First-principles data

DFT-HSE06 predicts that Cr on Ge's site in CaGe4O9 (C2) (site 4c at 0.22 0.29 0.32) has a (1+/2+) charge transition level above the VBM of 1.50 eV, a (1+/2+) charge transition level below the CBM of 3.66 eV, a (0/1+) charge transition level above the VBM of 2.07 eV, a donor ionization energy (0/1+) of 3.09 eV, an acceptor ionization energy (1-/0) of 3.87 eV and a (1-/0) charge transition level below the CBM of 1.30 eV.
r2SCAN with HSE06 band edges predicts that Mg on the Cu site in BaCu4S3 (Cmcm, No. 63) (site 8f at 0 0.5 0.13) (remark: The perfect crystal gains by a distortion that a defect or a carrier set off in another calculation, so it is probably unstable at 0 K, and these numbers are for the undistorted form) has a (0/1+) charge transition level above the VBM of 0.87 eV and a donor ionization energy (0/1+) of 0.01 eV.